Computed values

Compound	Space group	Case	Functional	Result
Ba4TiSb4	P42/nmc	interstitial H, in the growth that favours it most	r2SCAN+rVV10 with HSE06 band edges	formation energy in the +1 charge state with the Fermi level at the valence band maximum 0.64 eV; formation energy in the 0 charge state with the Fermi level at the valence band maximum 1.32 eV; formation energy in the -1 charge state with the Fermi level at the valence band maximum 2.07 eV
La2CoCuGa	P21/m	-	DFT (r2SCAN)	magnitude of the Cu quadrupole coupling constant 16.0 MHz; highest ν_NQR(Cu) 8.88 MHz; EFG V_zz (Ga) 4.80 ×10²¹ V/m²; EFG asymmetry parameter η at the Ga site 0.81; magnitude of the Ga quadrupole coupling constant 19.8 MHz; highest ν_NQR(Ga) 11.0 MHz
Co(NH₃)₂Cl₂	C2/m, #12	-	r2SCAN+U+rVV10	average spin moment m_s per Co site including the moments it induces 3 μ_B
LiGe₃P₃	Pmc2₁, #26	-	DFT (r2SCAN)	elastic constant C11 146 GPa; elastic constant C12 7.8 GPa; elastic constant C13 27.0 GPa; elastic constant C22 48.3 GPa; elastic constant C23 26.9 GPa; elastic constant C33 52.5 GPa
PtSnSe4	C2/m	at 600 K	r2SCAN+rVV10	wavenumber below which vibrational modes carry 50% of the heat current 53 cm-1; wavenumber below which vibrational modes carry 90% of the heat current 106 cm-1
PtRu₁₁O₄₈	C2, #5	-	hybrid DFT (HSE06)	computed band gap 2.2 eV
La2Zr2O5Te2	I4/mmm	-	r2SCAN+rVV10	modulus of elasticity in shear 40.3 GPa; modulus of elasticity 99.5 GPa; negative ratio of transverse to axial strain 0.24; calculated density 5.85 g/cm^3; incompressibility K 48.3 GPa; A^U 2.8
Bi₃NbO₇	P-1, #2	n-type conduction	HSE06 with spin–orbit coupling	(S²σ/τ)_max at T = 300 K 14 ×10¹⁰ W/(m K² s); (S²σ/τ)_max at T = 600 K 17 ×10¹⁰ W/(m K² s); (S²σ/τ)_max at T = 900 K 16 ×10¹⁰ W/(m K² s)